DFT results

## MnGa (space group Pmma)
r²SCAN results
cell volume V (Z = 4): 113.4 Å³
volume per atom: 14.17 Å³

## WNiSi (space group Pnma)
r²SCAN results
cell volume V (12 atoms): 150.4 Å³

## PdCuAsO (space group P4/nmm)
GGA-PBEsol results
cell volume V (Z = 2): 129.7 Å³

## La4Ni2Zn2BC (space group I4/mmm)
DFT-LDA results
cell volume V (20 atoms): 412.3 Å³

## ZnNiCrO(PO₄)₂ (space group #62)
r2SCAN+U results
cell volume V: 630.0 Å³
number of atoms in the cell: 56

## Cs₂CdH₄ (space group #139)
WC results
cell volume V: 269.9 Å³
number of formula units Z: 2
volume per atom: 19.28 Å³

## Mn₃Ge (space group #221)
SevenNet-l3i5 (machine-learned potential) results
cell volume V: 48.83 Å³
number of atoms in the cell: 4
volume per atom: 12.21 Å³

## Ta₂Nb₂ZrMoN₆ (space group #174)
r²SCAN results
cell volume V: 139.2 Å³
number of atoms in the cell: 12